r2SCAN+U+rVV10 run on Sm2CoHfO6 (P2_1/c, no. 14), neutral oxygen vacancy defect (Vac_O) (remark: 4f moments left out) finished: change in net spin moment caused by a single vacancy = 0.00 μ_B
r2SCAN+U run on NaLiCa2Mn2V4(PO4)6 (P1), neutral Mn vacancy finished: change in net spin moment caused by a single vacancy = 4.33 μ_B
r2SCAN run on MnTaO4 (I4_1md, no. 109), neutral tantalum vacancy defect (Vac_Ta) finished: change in net spin moment caused by a single vacancy = -5 μ_B
r2SCAN run on Be2PN3 (Cmc2_1, no. 36), neutral nitrogen vacancy defect (Vac_N) finished: change in net spin moment caused by a single vacancy = 1 μ_B
r2SCAN+rVV10 run on Hg3CdSe4 (Pmn2_1, no. 31), neutral selenium vacancy defect (Vac_Se) finished: change in net spin moment caused by a single vacancy = 0.00 μ_B
HSE06 run on AgHg2AlS4 (I-42m, no. 121), neutral sulfur vacancy defect (Vac_S) finished: change in net spin moment caused by a single vacancy = 0.00 μ_B
r2SCAN+U run on LiNiSbO4 (P4_122, no. 91), neutral oxygen vacancy defect (Vac_O) finished: change in net spin moment caused by a single vacancy = 0.00 μ_B
r2SCAN run on green phase BaGd2CuO5, neutral gadolinium vacancy defect (Vac_Gd) finished: change in net spin moment caused by a single vacancy = 6 μ_B
r2SCAN+U run on Mn3TeO6 (R-3), neutral Mn vacancy finished: change in net spin moment caused by a single vacancy = 3 μ_B
r2SCAN run on CuMg2InTe4 (I-42m), neutral Cu vacancy finished: change in net spin moment caused by a single vacancy = 0.00 μ_B
r2SCAN run on Sr2La2O5 (Cmcm, no. 63), neutral oxygen vacancy defect (Vac_O) finished: change in net spin moment caused by a single vacancy = 0.00 μ_B